Formula	Symmetry	Method	Result
YTa3N6	P21/m	DFT-r2SCAN	unit cell volume (Z = 2) 227.0 Å³
Ca3NP	#167	DFT-r2SCAN	unit cell volume (hexagonal axes) 623.7 Å³; number of formula units Z 6